Within DFT-PBE, MnRhNiSn [F4̄3m] is found to have a net magnetic moment of 4.22 μB/formula unit.
Within DFT (r2SCAN), WCr₂Rh₉ [R3m] is found to have a magnetic moment of 0.46 μB/formula unit.
V₂CrIr₉ [P4/mmm] was studied in DFT-PBEsol, where its net magnetic moment per formula unit equals 1.26 μB.
Within DFT (r2SCAN), Ti₂NbCd₂N₂ [R3m] is found to have a magnetic moment of 0.00 μB/formula unit.
Within DFT-PBE, Pd8As [Cmmm] is found to have a total spin moment of 0.00 μB per formula unit.
ZrNb₂MoS₈ [P3m1] was studied in optPBE-vdW, where its magnetic moment per formula unit equals 0.00 μB.
Within DFT (r2SCAN), CoNi₂Ir [P2/m] is found to have a total spin moment of 3.83 μB per formula unit.
Within DFT (r2SCAN), TaCoIrPt [Pmmm] is found to have a net magnetic moment per formula unit of 0.00 μB.
Within optB88-vdW+SOC, ThSi2-type plutonium disilicide (remark: not the ground state) is found to have a net moment per formula unit of 4.57 μB.
Eu₂Cu₃P₄ [P4̄m2] was studied in DFT (r2SCAN) (remark: the magnetic order is undecided), where its net magnetic moment equals 13.56 μB/formula unit.
chromium disulfide (CrS₂) [R3m] was studied in r2SCAN+rVV10, where its total magnetic moment equals 0.00 μB/formula unit.
Within hybrid DFT (HSE06), Sn₃Nb₄O₁₆ [C2] is found to have a net magnetic moment per formula unit of 0.00 μB.